Computed values

monoclinic SrNi₂S₄ (#11) / r²SCAN / elastic tensor component C46 -5.6 GPa
tetragonal Cs₂CuI₂Br₄ (#139) / HSE / computed bandgap energy 1.33 eV
cubic LiBaF₃ (#221) / r²SCAN / bandgap (r2SCAN, SOC not included) 7.40 eV [measured: band gap = 9.8 eV]
tetragonal Cs₂MnF₅ (#123), for T = 300 K / r2SCAN+U / median speed of heat-carrying phonons along the lowest-κ direction 1.2 km/s / median relaxation time τ of the heat carriers in the most thermally resistive direction 5.7 ps
CrMnCoSi (F-43m) / HSE (remark: doubtful) / net spin moment 0.50 μ_B/atom
NaUCl4 (C2/m) / r2SCAN+rVV10 shifted to the HSE06 gap / computed energy difference ΔE (absorption onset minus band gap) 0.04 eV / photon energy at which the direct absorption coefficient reaches 10 μm⁻¹ 3.93 eV / α_dir(589 nm) 0.00 per μm / ideal PCE at 0.5 μm absorber thickness (direct transitions only) 17.0 %
crystalline NbAlC₂ deposited on amorphous HfO₂ / r2SCAN with HSE06 band edges (remark: a learned potential made the glass; doubtful) / φBp 4.355 eV
tetragonal Mg₃Pt₂Au (#123), neutral magnesium antisite on the gold site, 54-atom supercell, elemental reference states / r2SCAN+SOC (remark: doubtful: it includes the strain energy of another functional's geometry) / E_f 0.77 eV
monoclinic C₁₀H₈Br₄Cu₂S₈ (#14) / r2SCAN+rVV10 / wavelength of the reflectance dip 690 nm / reflectance R(λ_dip) 10 %
monoclinic ScZrFe₂Ge₂C (#8) / r²SCAN / elastic tensor component C44 116 GPa / elastic tensor component C55 74.2 GPa / elastic tensor component C66 81.3 GPa / elastic tensor component C15 14.5 GPa / elastic tensor component C25 1.1 GPa / elastic tensor component C35 -4.4 GPa
trigonal NaCoInF₆ (#163) / r2SCAN+U / VBM offset between the two spin channels 0.86 eV / conduction band edge splitting ΔEc between spin channels 0.02 eV
monoclinic Ba₆IrPd (#12) / r2SCAN+rVV10 / elastic tensor component C44 6.0 GPa / elastic tensor component C55 12.4 GPa / elastic tensor component C66 6.7 GPa / elastic tensor component C15 -2.7 GPa / elastic tensor component C25 0.3 GPa / elastic tensor component C35 -0.8 GPa
Rb3Ac2UTe6 (C2/m) / r2SCAN+rVV10 shifted to the HSE06 gap / refractive index extrapolated to infinite wavelength 2.30 / ε_inf 5.30 / 589 nm refractive index 2.33 / long-wavelength birefringence 0.139 / Δn at 589 nm 0.048 / photon energy at which the direct absorption coefficient reaches 1 μm⁻¹ 1.64 eV
triclinic TcHBrCl₆ (#1) / r2SCAN+rVV10 / average spin moment ms per Tc site including the moments it induces 3 μ_B
orthorhombic BaAl₄O₇ (#31), barium-site vacancy / HSE / double acceptor level (-2/-1) above Ev 1.25 eV / double acceptor level (-2/-1) below Ec 4.81 eV
orthorhombic Ca₂PtAu₅Al₄ (#65) / r²SCAN / maximum zone-centre vibrational frequency of the computational cell 356.1 cm-1
monoclinic Rb₃PbF₇ (#8) / r²SCAN / fluorine 2p occupation number per atom 5.7 / band center ε_2p − E_VBM of occupied F states -1.41 eV
monoclinic Sr₂La₃PaN₆ (#12) / r²SCAN / elastic tensor component C46 -15.8 GPa
cubic HfFeRhIn (#216), at the lattice parameters of HfFeRhAl / r2SCAN-L / density of states within about 0.2 eV of the Fermi energy 0.163 states/eV per atom / Fermi-surface average of vF 2.933 10⁵ m/s / largest atomic spin magnetic moment 0.046 μ_B
monoclinic Fr₂K₃H₅ (#12) / r2SCAN + SOC / valence-band spin splitting 0.00 meV / valence-band linear Rashba/Dresselhaus spin-splitting coefficient 0.00 eV Å / conduction-band spin splitting Δc 0.00 meV / conduction-band spin-splitting coefficient α 0.00 eV Å
ScTi2Zn9 (R-3m) / r²SCAN / shortest Zn–Zn distance 2.48 Å / shortest Ti–Zn distance 2.86 Å / shortest Sc–Zn distance 2.92 Å
cubic perovskite CsCaF3 (Pm-3m), self-trapped hole / r²SCAN / EST 1.48 eV / height of the level above the top of the valence band 4.35 eV / strain energy of the distorted lattice 2.87 eV / barrier height for site-to-site hopping 0.15 eV
La4YAs5 (I4/m) / r2SCAN+rVV10 / elastic tensor component C11 157 GPa / elastic tensor component C12 39.0 GPa / elastic tensor component C13 25.0 GPa / elastic tensor component C33 170 GPa / elastic tensor component C44 33.7 GPa / elastic tensor component C66 47.8 GPa
YGe on an AlGaSb₂(110) substrate / r²SCAN / γ_int 0.35 J/m²